DFT results

r2SCAN+SOC run on AuNiSe4 (P2/m) finished: m_orb(Ni) for M ∥ b = 0.051 Bohr magnetons, m_orb(Au) for M ∥ b = -0.002 Bohr magnetons
HISS run on AsIn3SSe2(100) (Pmn2_1), slab thickness = 4.1 Å finished: surface electron affinity χ = 3.48 eV
DFT-r2SCAN run on Ca2InIr2(101) (Immm), outermost layer In, subsurface Ca and, on the other side, outermost layer Ca, subsurface 2 Ir finished: average surface energy = 1.25 J m⁻², mean direction-averaged surface stress (tensile positive) = 1.9 N/m
r2SCAN+rVV10 with HSE06 band edges run on AlGa3N4(010) [Cm] [wurtzite (11-20)] covered by IrO2(100) [P4_2/mnm] (remark: this method failed a lab check: a barrier's change between two metals on one substrate) finished: Schottky barrier Φn = 1.96 eV, Schottky barrier Φp = 1.77 eV